Simulation summary

PbCd3S4 (space group Cm), +3% biaxial strain in the (100) plane by MACE-MPA-0 (machine-learned potential) => lowest zone-center optical phonon frequency (negative if imaginary) 22.17 cm-1